At the r2SCAN+rVV10 shifted to the HSE06 gap level, C$_8$H$_4$Br$_3$N (No. 14) shows an absorption threshold for vertical transitions at α = 1 μm⁻¹ of 3.92 eV, a theoretical absorption onset relative to the band gap of 0.06 eV, an absorption threshold for vertical transitions at α = 10 μm⁻¹ of 3.92 eV, a 589 nm absorption coefficient due to k-conserving transitions of 0.00 per μm and an ideal solar cell efficiency η (thickness L = 0.5 μm, direct absorption) of 0.1 %. According to r2SCAN+rVV10 shifted to the HSE06 gap, C$_6$H$_{12}$N$_2$O$_6$P$_2$Zn$_2$ (No. 14) has an absorption threshold for vertical transitions at α = 1 μm⁻¹ of 7.07 eV, a theoretical absorption onset relative to the band gap of 0.01 eV, an absorption threshold for vertical transitions at α = 10 μm⁻¹ of 7.26 eV, a 589 nm absorption coefficient due to k-conserving transitions of 0.00 per μm and an ideal solar cell efficiency η (thickness L = 0.5 μm, direct absorption) of 0.0 %.